When RbNa2Pu2O7 (Cmcm) is calculated with r2SCAN, the volume of the conventional unit cell (48 atoms) is 730.6 Å³.
We ran CHGNet 0.3.0 (machine-learned potential) on zinc-blende CdTe (F-43m) and found that its unit cell volume is 292.1 Å³ and its number of atoms in the cell is 8.
When kesterite Li2CuPS4 is calculated with PET-OMAD-S (machine-learned potential), the volume of the conventional unit cell (Z = 2) is 291.5 Å³.
When monoclinic Ba2 N4 Os1 (#11) is calculated with r2SCAN, the cell volume is 279.0 Å³, the number of atoms in the cell is 14 and the volume per atom is 19.93 Å³.
When Heusler Pd2TiSn is calculated with revPBE, the unit cell volume (16 atoms) is 275.5 Å³.
We ran EAM (force field) on Al2Cu (P-3m1) (remark: doubtful: it relaxed to a cell whose proportions differ from the given one's by over 8%) and found that its unit cell volume (3 atoms) is 41.35 Å³ and its volume per atom is 13.78 Å³.
When InHCl (I4/mmm) is calculated with PBEsol (remark: doubtful: two programs disagree under PBEsol), the conventional cell volume (12 atoms) is 301.6 Å³ and the volume per atom is 25.13 Å³.
When white tin (tin) is calculated with r2SCAN, the conventional cell volume is 110.4 Å³ and the number of atoms in the cell is 4.
When trigonal As2 Lu3 S1 (#164) is calculated with MACE-MPA-0 (machine-learned potential), the cell volume V (Z = 1) is 131.7 Å³.
When Mg3Sn (Cmmm) is calculated with PBEsol, the cell volume V (Z = 2) is 181.9 Å³ and the volume per atom is 22.73 Å³.
When Rb2LiLaBr6 (Fm-3m) is calculated with r2SCAN+rVV10, the unit-cell volume (Z = 4) is 1372 Å³.
We ran PBE on GeSnSi2O8 (P3) and found that its cell volume V is 223.9 Å³ and its number of formula units Z is 1.
We ran BEEF-vdW on orthorhombic TiTe (titanium monotelluride) (#62) and found that its cell volume is 174.0 Å³ and its number of atoms in the cell is 8.
We ran RPBE on chromium aluminum carbide MAX phase and found that its unit cell volume is 91.36 Å³ and its number of atoms in the cell is 8.
When monoclinic Co2 Fe8 Si1 (#12) is calculated with PET-OMat-S (machine-learned potential), the unit cell volume (Z = 2) is 249.4 Å³.
When orthorhombic Al6 Co5 Fe1 (#65) is calculated with EAM (force field), the cell volume (Z = 2) is 314.6 Å³.
When rock salt uranium antimonide is calculated with PET-OMat-S (machine-learned potential), the unit-cell volume (Z = 4) is 240.4 Å³ and the volume per atom is 30.05 Å³.
When tetragonal Ag2 Be1 Si1 Te4 (#121) is calculated with r2SCAN, the unit cell volume (16 atoms) is 451.8 Å³ and the volume per atom is 28.24 Å³.
When orthorhombic As1 B1 Ba1 Rh3 (#63) is calculated with r2SCAN, the volume of the conventional unit cell is 427.9 Å³ and the number of atoms in the cell is 24.
When orthorhombic MnPt (platinum manganese) (#51) is calculated with MACE-MPA-0 (machine-learned potential) (remark: not the ground state), the unit cell volume is 60.34 Å³ and the number of atoms in the cell is 4.
We ran PBEsol on monoclinic Ag1 Au2 K1 Se2 (#12) and found that its conventional cell volume is 327.9 Å³ and its number of atoms in the cell is 12.
When orthorhombic Cl5 Cs1 Mn1 Pd1 (#74) is calculated with PBE, the unit cell volume is 1298 Å³, the number of formula units Z is 4 and the volume per atom is 40.56 Å³.
When tetragonal As3 La2 Pd4 Zn1 (#115) is calculated with r2SCAN, the unit cell volume is 194.0 Å³ and the number of formula units Z is 1.
When MnTc3O8 (C2/m) is calculated with r2SCAN, the unit cell volume (Z = 2) is 253.9 Å³.
When trigonal Co2 Ge3 Ni5 Si1 (#156) is calculated with r2SCAN, the cell volume (11 atoms) is 130.8 Å³ and the volume per atom is 11.89 Å³.
We ran HSE06 on orthorhombic Ba1 In2 P2 Sr1 (#74) and found that its unit cell volume is 750.8 Å³ and its number of formula units Z is 4.
We ran PET-OMat-S (machine-learned potential) on hexagonal Al1 C2 Ru1 Ti4 (#187) and found that its cell volume V is 106.9 Å³ and its number of atoms in the cell is 8.
We ran HSE06 on trigonal Bi1 In4 N1 P2 (#156) and found that its unit cell volume is 204.1 Å³, its number of atoms in the cell is 8 and its volume per atom is 25.52 Å³.
When Sc6AgAuIn4 (I4/mmm) is calculated with PBEsol, the volume of the unit cell (Z = 2) is 500.1 Å³.
We ran r2SCAN on SrPdCd4 (P-6m2) and found that its unit cell volume is 140.6 Å³, its number of formula units Z is 1 and its volume per atom is 23.44 Å³.
We ran BEEF-vdW on rhombohedral Sr1 Zn1 (#166) and found that its unit cell volume (hexagonal axes, 12 atoms) is 424.7 Å³ and its volume per atom is 35.39 Å³.
We ran PET-OMat-S (machine-learned potential) on PbFCl-type praseodymium oxychloride (#129) and found that its volume of the conventional unit cell (Z = 2) is 115.8 Å³.